Calculated properties

BEEF-vdW, with its ensemble's spread run on osmium selenide OsSe2 [Pa-3, no. 205] finished: formation energy = -0.11 eV per atom [experiment: formation enthalpy = -120.1 kJ/mol (298.15 K)]
DFT-r2SCAN run on Zr-Pd-Au-Zn compound ZrPdAuZn [F-43m, no. 216] finished: mean Bader basin volume (Zr) = 13.1 Å³, mean Bader basin volume (Pd) = 19.6 Å³, mean Bader basin volume (Au) = 22.3 Å³, mean Bader basin volume (Zn) = 13.3 Å³
DFT-r2SCAN run on BiPbSbO6 [P-31c, no. 163] finished: field gradient Vzz (Sb) = 4.16 ×10²¹ V/m², field gradient's asymmetry (Sb) = 0.00, quadrupole coupling size (Sb) = 54.6 MHz, highest NQR line (Sb) = 16.4 MHz, field gradient Vzz (O) = -10.5 ×10²¹ V/m², field gradient's asymmetry (O) = 0.29
DFT-PBEsol run on BiBaPO6 [P312, no. 149] finished: formation energy = -1.87 eV per atom
DFT-r2SCAN run on scandium palladium oxide Sc3PdO [I4/mcm, no. 140] finished: reflectance (450 nm) = 42 %, reflectance (550 nm) = 40 %, reflectance (633 nm) = 43 %, reflectance (650 nm) = 44 %
PBEsol+DMFT run on Cr-Ni-Au compound Cr2NiAu [P4/mmm, no. 123], +2.4% [110] uniaxial strain finished: largest lasting moment of a d shell in the paramagnet = 3.577 μB, largest instantaneous moment of a d shell = 3.809 μB
DFT-r2SCAN run on K3Bi2P3O12 [C2/c, no. 15] finished: electrons per atom (filled shells, K 3p) = 6.0, band centre from the valence band top (filled shells, K 3p) = -11.54 eV, electrons per atom (filled shells, Bi 6s) = 1.8, band centre from the valence band top (filled shells, Bi 6s) = -7.94 eV, electrons per atom (filled shells, Bi 6p) = 1.2, band centre from the valence band top (filled shells, Bi 6p) = -4.42 eV
DFT-r2SCAN run on yttrium iridium phosphide Y5Ir19P12 [P-62m, no. 189] finished: states at Fermi level with spin-orbit coupling = 0.35 per eV per atom, cohesive energy with spin-orbit coupling = 5.93 eV/atom